Computed values

- SrV(PO4)2 (C2/m): r²SCAN+U net magnetic moment 0.0 μB/atom
- C12H16CdN2S8 (C2/m): r²SCAN+D3(BJ) mean electron effective mass 1.76 m_e
- Rh5In4Sn (P4/mmm): r2SCAN bulk modulus 169 GPa
- SmSnO (P4/nmm): PBEsol density 7.475 g/cm³, mean distance to the nearest neighbour 2.535 Å, lattice constant a 3.980 Å, lattice constant c 7.995 Å, mean distance from the Sm site to its 4 nearest neighbours 2.266 Å
- Fe5Al8 (I-43m), Co substituting for Al (11-fold site), 1 in 16: PBEsol density of states within about 0.4 eV of the Fermi level 0.618 states/eV per atom, spin polarisation near the Fermi level -39.61 %, net spin moment of the cell 16.28 μB, largest spin moment on one atom 2.173 μB
- Li3SmBi2S6 (C2/m): r2SCAN electron density of states mass 1.1 m_e, effective density of conduction states at 300 K 3e+19 per cm³, distance to the next conduction band 0.55 eV, hole mass 0.51 m_e, hole density of states mass 0.70 m_e, effective density of valence states at 300 K 1.5e+19 per cm³
- K2NaAgF6 (Fm-3m), on the lattice of K2NaCuF6: r2SCAN mean distance to the nearest neighbour 2.204 Å, mean distance from the Ag site to its 6 nearest neighbours 2.026 Å
- CsNa2CuO2 (Pnnm): r2SCAN electron mass (along b) 0.48 m_e, electron mass (along c) 0.86 m_e, electron mass (along a) 1.1 m_e
- Hf3Zn11 (Immm): r2SCAN wavelength (dip in reflectance) 420 nm, reflectance (dip in reflectance) 43 %
- Al4GeS7 (Pmn2_1), electron transport: r²SCAN with spin–orbit coupling Seebeck coefficient at 300 K (doping 1e+18 per cm³) -566 μV/K, Seebeck coefficient at 300 K (doping 1e+19 per cm³) -370 μV/K, Seebeck coefficient at 300 K (doping 1e+20 per cm³) -193 μV/K, Seebeck coefficient at 300 K (doping 1e+21 per cm³) -75 μV/K
- CsCl-type CoSi (Pm-3m), spins ferromagnetic: rVV10 formation energy -0.3 eV/atom; vs measured: CoSi (P213): formation enthalpy = -100.4 kJ/mol (298 K)
- InSiS3 (P-31m), two-dimensional crystal, 3-layer: HSE06+D3 cleavage energy 0.2 J/m2
- WPd6Al (P4/mmm): r2SCAN interband ε2 (0.5 eV) 37, interband ε2 (0.75 eV) 33, interband ε2 (1 eV) 42, interband ε2 (1.25 eV) 47, interband ε2 (1.5 eV) 36, interband ε2 (2 eV) 38
- GeOSe (P2_1/c): r²SCAN+rVV10 bulk modulus 20 GPa
- orthorhombic La2TiO5, Cl_{O}, 4c position, (x, y, z) = (0.26, 0.25, 0.38): HSE06 transition level above valence band (+1/0) 4.00 eV, transition level below conduction band (+1/0) 1.13 eV, transition level above valence band (0/-1) 4.58 eV
- Ce2IrIn8 (P4/mmm), 193Ir Mössbauer spectrum: r2SCAN isomer shift against Ir metal (Ir) -0.76 mm/s
- TiNiH3 (Cmcm): r2SCAN bulk modulus 164 GPa
- Cd4TeSe3 (P-43m), temperature: 300: r²SCAN+rVV10 lattice thermal conductivity along c at 300 K by the Boltzmann equation in r2SCAN 3.85 W/(m K)
- SrCu2O2 (I41/amd): optB86b-vdW density 5.61 g/cm³, energy above competing phases 13 meV/atom; vs measured: density = 5.54 g/cm³ (single crystal, X-ray density, X-ray diffraction)
- PrIr2B2 (Fddd): r2SCAN (remark: 4f levels left out) theoretical band gap 0.0 eV
- bixbyite In2O3 (Ia-3), nearest-neighbor O_{i}–Sn_{In} pair: r2SCAN transition level above valence band (+1/-1) 1.23 eV
- Cs3EuP2S8 (P2_1): r²SCAN+rVV10 site moments (Eu) 6.42 μB
- BaCo2(PO4)2 (R-3): r²SCAN+U bulk over shear modulus 1.64, longitudinal sound speed 5.54 km/s, transverse sound speed 3.21 km/s, mean sound speed 3.56 km/s, Debye temperature 460 K, minimum lattice thermal conductivity 1.3 W/(m K)
- Fe2Ni8Rh (C2/m): r²SCAN with spin–orbit coupling spin magnetisation 1.19 T
- Hf (P63/mmc): PBEsol with spin–orbit coupling resistivity rise at 300 K 0.34 % per K, resistivity at 77 K 10 μΩ cm, resistivity of 8nm wire along best of three axes at 300 K 51 μΩ cm, current weighted mean free path at 300 K 1.9 nm, Drude lifetime at 300 K 4.5 fs, electronic thermal conductivity by Wiedemann Franz at 300 K 15 W/(m K)
- Eu2MnH6 (P-3m1): MACE-MPA-0 (machine-learned potential) shear modulus (Hill average) 36.62 GPa, Young's modulus (Hill average) 86.02 GPa, elastic constant C11 119.5 GPa, elastic constant C12 16.54 GPa, elastic constant C13 17.77 GPa, elastic constant C33 66.51 GPa
- Ba2Pd3AgIn4 (P-4m2), (001) surface, ending in Pd over 2 In and, on the other side, ending in Ba over In: r2SCAN mean surface energy 0.82 J/m², mean tensile surface stress averaged over directions -0.6 N/m
- Ag5F (Cmmm): r2SCAN states at the Fermi level per eV per atom of its element (Ag 4d) 0.041, states at the Fermi level per eV per atom of its element (F 2p) 0.086
- RhPtAuIn (F-43m): r2SCAN colour CIELAB (L*) 78, colour CIELAB (a*) 3, colour CIELAB (b*) 0.00, colour CIELAB (C*) 3
- AcPtBi (Pnma): r2SCAN volume 29 Å³/atom
- Cu2MnAl Heusler alloy (Fm-3m), (111) surface, ending in half a plane of Mn over Cu: r2SCAN moment within spheres of topmost atoms (Mn) 4.12 μB
- MnSn5Br12 (C2/m): r²SCAN+U+rVV10 volume 33 Å³/atom